DFT results

1. CoRu$_{2}$Si (space group F$\bar{4}$3m): optPBE-vdW density of states within about 0.2 eV of the Fermi level 1.410 states/eV per atom, mean Fermi velocity 2.072 10⁵ m/s, spin polarisation near the Fermi level -10.37 %, largest spin moment on one atom 1.384 μB
2. Sn$_{2}$PtCdO$_{6}$ (space group Cmmm): r2SCAN meta-GGA density of states within about 0.2 eV of the Fermi level 0.061 states/eV per atom
3. ordered Zr$_{0.8}$Ti$_{0.2}$N (110) (space group I4/m), 20.1-Å-thick slab: vdW-DF2 density of states within about 0.2 eV of the Fermi level 0.465 states/eV per atom
4. PtMgLiSb (space group F$\bar{4}$3m): r2SCAN meta-GGA density of states within about 0.2 eV of the Fermi level 0.089 states/eV per atom
5. GaMg$_{3}$ (space group Pm$\bar{3}$m): DFT-LDA density of states within about 0.2 eV of the Fermi level 0.381 states/eV per atom, mean Fermi velocity 10.31 10⁵ m/s, Drude plasma energy (mean over directions) 8.058 eV, resistivity times mean free path, ρλ (mean over directions) 8.603 10⁻¹⁶ Ω m²
6. Mg2Y3Ag (space group P4/mmm), on the lattice of Mg2Sc3Ag: r2SCAN meta-GGA density of states within about 0.2 eV of the Fermi level 0.725 states/eV per atom, Drude plasma energy (mean over directions) 3.352 eV, Drude plasma energy (in the basal plane) 3.566 eV, Drude plasma energy (along c) 2.874 eV, resistivity times mean free path, ρλ (mean over directions) 17.44 10⁻¹⁶ Ω m², resistivity times mean free path, ρλ (in the basal plane) 15.08 10⁻¹⁶ Ω m²
7. Co$_{2}$CeBaO$_{6}$ (space group P4/mmm): r2SCAN meta-GGA density of states within about 0.2 eV of the Fermi level 0.714 states/eV per atom, spin polarisation near the Fermi level -67.91 %
8. Cu$_{3}$SrGe$_{2}$ (110) (space group C2/m), 7.8-Å-thick slab: WC density of states within about 0.2 eV of the Fermi level 0.474 states/eV per atom
9. Ga$_{3}$MgO (space group Pm$\bar{3}$m): DFT (PBEsol) density of states within about 0.2 eV of the Fermi level 0.438 states/eV per atom
10. Ga$_{2}$AgTa (space group P4/mmm), at the lattice parameters of TaCuGa$_{2}$: r2SCAN meta-GGA density of states within about 0.2 eV of the Fermi level 0.214 states/eV per atom, mean Fermi velocity 7.910 10⁵ m/s, shear modulus (Hill average) 89.84 GPa, Young's modulus (Hill average) 238.3 GPa, elastic constant C11 331.6 GPa, elastic constant C12 215.9 GPa
11. ordered Hf$_{0.5}$Ti$_{0.5}$SeTe (space group P2/m), +2% [010] uniaxial strain: optB88-vdW density of states within about 0.2 eV of the Fermi level 0.278 states/eV per atom, energy relative to the unstrained cell 2.009 meV/atom, uniaxial stress, positive in tension 1.251 GPa
12. Pt$_{2}$LaCaAs$_{2}$ (space group P$\bar{3}$m1): r2SCAN meta-GGA density of states within about 0.2 eV of the Fermi level 0.268 states/eV per atom
13. Co2Pt2Ni5 (space group C2/m), (100) surface, 10.2 Å film: WC density of states within about 0.2 eV of the Fermi level 1.404 states/eV per atom, spin polarisation near the Fermi level -74.60 %, largest spin moment on one atom 1.984 μB
14. In2ZrH6 (space group P-3m1): rVV10 (remark: doubtful: it relaxed to a cell whose proportions differ from the given one's by over 8%) density of states within about 0.2 eV of the Fermi level 0.313 states/eV per atom
15. AgRuTi$_{4}$ (space group P4/mmm): r2SCAN meta-GGA density of states within about 0.2 eV of the Fermi level 0.522 states/eV per atom, Drude plasma energy (mean over directions) 3.430 eV, Drude plasma energy (in the basal plane) 3.848 eV, Drude plasma energy (along c) 2.383 eV, resistivity times mean free path, ρλ (mean over directions) 17.58 10⁻¹⁶ Ω m², resistivity times mean free path, ρλ (in the basal plane) 13.91 10⁻¹⁶ Ω m²
16. NbRuMo2 (space group F-43m): HSE06 hybrid DFT density of states within about 0.2 eV of the Fermi level 0.711 states/eV per atom, shear modulus (Hill average) 115.1 GPa, Young's modulus (Hill average) 303.0 GPa, elastic constant C11 458.3 GPa, elastic constant C12 183.7 GPa, elastic constant C44 102.3 GPa